First-principles data

With DFT-r2SCAN, we obtain for CsCl-type CoAl a DOS within ~0.4 eV of E<sub>F</sub> of 0.457 states/eV per atom. Calculations on VO<sub>3</sub> (R-3m) with DFT-PBEsol yield a DOS within ~0.4 eV of E<sub>F</sub> of 0.578 states/eV per atom, a spin polarization near E<sub>F</sub> of -9.64 % and a largest atomic spin magnetic moment of 0.101 μ_B. With DFT-r2SCAN, we obtain for Li substituting for In in Pd3In (Pm-3m) (1 in 8) a DOS within ~0.4 eV of E<sub>F</sub> of 0.747 states/eV per atom. Calculations on Cu<sub>9</sub>Sn<sub>2</sub>Rh (Immm) with r2SCAN+rVV10 yield a DOS within ~0.4 eV of E<sub>F</sub> of 0.408 states/eV per atom and a formation energy referenced to the I4/mmm phases of Cu<sub>3</sub>Sn and Cu<sub>3</sub>Rh of -11.48 meV atom⁻¹. With r2SCAN+SOC, we obtain for the V<sub>Sn</sub><sup>0</sup> defect in Zr<sub>5</sub>Sn<sub>3</sub>S (P6<sub>3</sub>/mcm) (periodic cell with 36 atoms) a DOS within ~0.4 eV of E<sub>F</sub> of 0.543 states/eV per atom. Calculations on a neutral vanadium self-interstitial in V<sub>4</sub>AgTe<sub>8</sub> (I-4m2) (periodic cell with 26 atoms) with DFT-r2SCAN yield a DOS within ~0.4 eV of E<sub>F</sub> of 0.541 states/eV per atom, a spin polarization near E<sub>F</sub> of 55.70 %, a total spin magnetic moment of the cell of 17.2 μ_B and a largest atomic spin magnetic moment of 2.520 μ_B. Calculations on W4Ti2C3Si3 (P3m1) with DFT-r2SCAN yield a DOS within ~0.4 eV of E<sub>F</sub> of 0.474 states/eV per atom. With DFT-PBEsol, we obtain for the V<sub>Sr</sub><sup>0</sup> defect (16-fold site) in SrZnGa (Imm2) (periodic cell with 24 atoms) a DOS within ~0.4 eV of E<sub>F</sub> of 0.456 states/eV per atom. With GFN1-xTB (tight binding), we obtain for NbSeS (P3m1) (1 + 1 superlattice) a DOS within ~0.4 eV of E<sub>F</sub> of 0.985 states/eV per atom. With optPBE-vdW, we obtain for BaCaAg (Cmcm) a DOS within ~0.4 eV of E<sub>F</sub> of 0.987 states/eV per atom. Calculations on Ca<sub>2</sub>La<sub>2</sub>Ir<sub>3</sub>RuSn<sub>4</sub> (Fmm2) with r2SCAN+rVV10+SOC yield a DOS within ~0.4 eV of E<sub>F</sub> of 0.540 states/eV per atom and a formation energy referenced to the P4mm phases of CaLaRu<sub>2</sub>Sn<sub>2</sub> and CaLaIr<sub>2</sub>Sn<sub>2</sub> of -4.750 meV atom⁻¹. Calculations on Sb substituting for Ge in Ge2SnTe4 (P-1) (1 in 10) with HSEsol yield a DOS within ~0.4 eV of E<sub>F</sub> of 0.324 states/eV per atom.